Simulation summary

| crystal | space group | system | functional | remark | CBM effective mass [m_e] |
|---|---|---|---|---|---|
| trigonal SrGe₂Te₃ | No. 164 | - | rSCAN | - | 0.22 |
| Tl3Nd2AcTe6 | C2/m | - | r2SCAN+rVV10 | - | 0.59 |
| monoclinic CuCrHfS₄ | No. 8 | - | r²SCAN | - | 0.68 |
| trigonal CdZn₅S₅Se | No. 156 | - | DFT-LDA | - | 0.15 |
| monoclinic Rb₂TlUCl₈ | No. 10 | - | r2SCAN+U | - | 32.00 |
| orthorhombic KTl₂Cl₃ | No. 71 | - | r2SCAN+rVV10 | - | 0.58 |
| Cs2H2F | C2/m | - | r2SCAN+rVV10 | - | 0.60 |
| KCuP3O9 | P1 | - | r²SCAN | - | 13.00 |
| InGaAl2Cl8 | P-3m1 | - | r2SCAN+rVV10 | - | 0.97 |
| rhombohedral Pb₂HgNpO₆ | No. 146 | - | r²SCAN | - | 1.40 |
| tetragonal Sr₂ScNbO₆ | No. 87 | - | vdW-DF2 | doubtful | 0.84 |
| monoclinic PbBi₂Te₂Se₂ | No. 10 | [100] axis strained by +3%, remaining dimensions unchanged | r2SCAN+rVV10 | - | 0.22 |
| rhombohedral Na₂ScO₆Cl | No. 148 | - | SOGGA | - | 0.90 |
| cubic cesium hexabromotantalate(V) (CsTaBr₆) | No. 216 | - | r2SCAN+rVV10 | - | 1.60 |
| triclinic C₈H₆Br₄ | No. 2 | - | r2SCAN+rVV10 | - | 3.30 |
| triclinic LiBaSbICl₅ | No. 1 | - | r²SCAN | - | 0.77 |
| rhombohedral CsBaBr₃ | No. 167 | - | r2SCAN+rVV10 | - | 0.42 |
| orthorhombic NaMg₂IO₆ | No. 58 | - | r²SCAN | - | 0.56 |
| tetragonal KLiZnTe₂ | No. 119 | - | GGA-PBEsol | - | 0.16 |
| tetragonal FrLiSe | No. 129 | - | r2SCAN+rVV10 | - | 0.25 |
| monoclinic Mg₃Si₂As₄ | No. 15 | - | r²SCAN | - | 0.25 |
| ilmenite nickel titanate | No. 148 | - | HLE17 | doubtful | 2.95 |
| K2PuSbTe4 | P2/m | - | r2SCAN+rVV10 | - | 8.90 |
| InBiNb2O8 | I-4 | - | mBJ | - | 1.49 |
| monoclinic Na₆Ge₂S₇ | No. 15 | - | r²SCAN | - | 0.50 |
| tetragonal BaZn₂Hf₂O₇ | No. 139 | - | r²SCAN | - | 0.46 |
| trigonal Li₂AgF₃ | No. 164 | - | HSE | - | 1.13 |
| orthorhombic ordered Cd₀.₂₅Mg₀.₅Hg₀.₂₅S₀.₇₅Se₀.₂₅ | No. 38 | - | r²SCAN | - | 0.19 |
| monoclinic RbAgCoBr₄ | No. 11 | - | r2SCAN+U+rVV10 | - | 11.00 |
| tetragonal Zn₂GeS₄ | No. 121 | - | r²SCAN | - | 0.43 |
| trigonal CsEu(SO₄)₂ | No. 147 | - | r²SCAN | - | 13.00 |
| rhombohedral Pb₃ZnS₂Te₂ | No. 160 | - | GGA-PBEsol | - | 0.55 |